DFT results

Calculations on γ-FeLiO₂ with r2SCAN+U yield a mean Li Bader volume of 2.9 Å3, a mean Fe Bader volume of 7.4 Å3 and a mean O Bader volume of 12.8 Å3. Calculations on Ge₄Hf₂Nb₃ (P2₁/c) with r2SCAN meta-GGA yield a mean Hf Bader volume of 15.2 Å3, a mean Nb Bader volume of 15.4 Å3 and a mean Ge Bader volume of 19.9 Å3. Calculations on I₆Na₂RbSc (R3) with r2SCAN+rVV10 yield a mean Rb Bader volume of 29.7 Å3, a mean Na Bader volume of 10.3 Å3, a mean Sc Bader volume of 11.6 Å3 and a mean I Bader volume of 54.8 Å3. With r2SCAN meta-GGA, we obtain for Ag₂RhS₆V₂ (P-1) a mean Ag Bader volume of 26.1 Å3, a mean Rh Bader volume of 13.8 Å3, a mean V Bader volume of 9.1 Å3 and a mean S Bader volume of 22.5 Å3. With r2SCAN meta-GGA, we obtain for Sc3Ni2 (R-3) a mean Sc Bader volume of 13.3 Å3 and a mean Ni Bader volume of 25.0 Å3. With r2SCAN+rVV10, we obtain for Br₄Rb₂Sn (Cmmm) a mean Rb Bader volume of 29.0 Å3, a mean Sn Bader volume of 24.2 Å3 and a mean Br Bader volume of 42.7 Å3. Calculations on MoPd4Cu (Pmmm) with r2SCAN meta-GGA yield a mean Mo Bader volume of 13.4 Å3, a mean Pd Bader volume of 15.3 Å3 and a mean Cu Bader volume of 11.7 Å3. With r2SCAN meta-GGA, we obtain for Au₆CaZn₆ (Immm) a mean Ca Bader volume of 12.7 Å3, a mean Au Bader volume of 21.8 Å3 and a mean Zn Bader volume of 12.2 Å3.